Simulation summary

formula & symmetry & functional & result \\
\hline
rhombohedral Cd$_{3}$LiCsTe$_{4}$ & R3m & r²SCAN & unit cell volume (hexagonal axes, Z = 3) 956.6 Å³; volume per atom 35.43 Å³ \\
10H-SiC & P3m1 & Tersoff (force field) & unit cell volume (Z = 10) 196.0 Å³ \\